Computed values

Q: What does HSE give for ε-titanium monoxide (remark: without LO-TO splitting)?
A: The highest-frequency Γ mode without LO–TO splitting is 605 1/cm.